DFT results

## Co2Rh4Be2Al3 (I4/mmm)
DFT (r2SCAN) results
remark: the magnetic order is undecided
net moment: 0.33 μB per atom

## KEuSiS4 (P21/m)
DFT (r2SCAN) results
net moment: 0.86 μB per atom

## Ti2Te (C2/m)
DFT (r2SCAN) results
net moment: 0.00 μB per atom

## MoFe11C4 (P1)
DFT (r2SCAN) results
net moment: 1.63 μB per atom

## Heusler Pd2MnAl (Fm-3m)
DFT (r2SCAN) results
net moment: 1.09 μB per atom

## CaPtOF2 (Ama2)
DFT (r2SCAN) results
net moment: 0.00 μB per atom

## Al2B5 (C2/m)
DFT (r2SCAN) results
net moment: 0.00 μB per atom

## Cs2AgNbSe4 (Fddd)
HSEsol results
net moment: 0.00 μB per atom

## AgCu7In8Te16 (I-4)
HSEsol results
net moment: 0.00 μB per atom

## Y3Sc3CuTe2 (P-62m)
DFT (r2SCAN) results
net moment: 0.00 μB per atom

## NaCoH4 (Imma)
DFT (r2SCAN) results
net moment: 0.00 μB per atom

## Zr4TiAl3 (Fmmm)
DFT (PBEsol) results
net moment: 0.02 μB per atom

## V2WS4Te2 (P3m1), on the lattice of Ta2WS4Te2
HSE06+D3(BJ) results
net moment: 0.25 μB per atom

## PuRu (110) (Pm-3m), 7.0 Å film
WC results
remark: doubtful
net moment: 2.17 μB per atom

## ZnTa2O4 (P63/mmc)
DFT (r2SCAN) results
net moment: 0.00 μB per atom

## Li2MnTeO6 (R3), spins up-up-down
PBEsol+U results
net moment: 0.10 μB per atom

## SrMg3Cu (Pm-3m)
DFT (r2SCAN) results
net moment: 0.13 μB per atom

## ScMg2 (Cmcm)
DFT (r2SCAN) results
net moment: 0.07 μB per atom

## CsAgRuCl6 (C2)
r2SCAN+rVV10 results
net moment: 0.00 μB per atom

## Sr6Ge (P21/m)
DFT (r2SCAN) results
remark: the magnetic order is undecided
net moment: 0.00 μB per atom

## Pa2Fe2Ge2C (C2/m)
DFT (r2SCAN) results
net moment: 0.00 μB per atom

## BaLa2Au2ZnSb4 (I-42d)
r2SCAN+rVV10 results
net moment: 0.00 μB per atom

## CrIn2SbO8 (Cmmm), on the lattice of MoIn2SbO8
DFT (PBEsol) results
net moment: 0.08 μB per atom

## KCrF6 (R-3), spins up-up-down
DFT-LDA results
net moment: 0.04 μB per atom

## CuGeF6 (P-1), -0.5% biaxial strain in the (001) plane
MS-B86bl results
net moment: 0.12 μB per atom

## LuGa3O6 (R3)
DFT (r2SCAN) results
net moment: 0.00 μB per atom

## Zr4V3CrAs4 (P4/mmm)
DFT (r2SCAN) results
net moment: 0.00 μB per atom

## Na3Mn2UTe6 (C2/m)
r2SCAN+rVV10 results
net moment: 0.92 μB per atom

## dysprosium borate (C2/c)
DFT (r2SCAN) results
remark: 4f moments left out
net moment: 0.00 μB per atom

## stishovite (SiO2) (P42/mnm)
DFT (r2SCAN) results
net moment: 0.00 μB per atom

## SrNiH3 (P63/mmc)
DFT (r2SCAN) results
remark: the magnetic order is undecided
net moment: 0.00 μB per atom

## Ni3Si2 (Pnma)
DFT (PBEsol) results
net moment: 0.00 μB per atom